Simulation summary

When Al3AsInN3 (Pm, No. 6) is calculated with DFT-r2SCAN, the formation energy per atom is -0.81 eV/atom.
We ran r2SCAN+U+rVV10 on Co3O5Zr (P2_1/c, No. 14) and found that its largest site-resolved magnetic moment is 2.58 Bohr magnetons, its volume magnetization μ0M is 0.00 T and its energy change from FM to the most stable non-FM ordering is -54 meV per magnetic atom.
When Br8CoLi3Na3 (R-3m, No. 166) is calculated with r2SCAN+U+rVV10, the Weiss constant θ is -8.8 K.
When As3CuPt4Y2 (P-4m2, No. 115) is calculated with DFT-r2SCAN, the avg. Im ε_inter for λ from 800 to 2500 nm is 30.
We ran DFT-r2SCAN on CuNi6W (P4/mmm, No. 123) and found that its average W Bader charge is 0.88 e, its average Ni Bader charge is -0.15 e and its average Cu Bader charge is 0.02 e.
When ZrPt2Si3 (I4/mmm) is calculated with vdW-DF-cx, the density of states within about 0.4 eV of the Fermi energy is 0.343 states/eV per atom.
When AgCrS4Zr (Imma, No. 74) is calculated with DFT-r2SCAN, the computed direct band gap is 0.88 eV.
We ran DFT-r2SCAN on Li2O4Te (P4_122, No. 91) and found that its bulk modulus B0 is 75 GPa.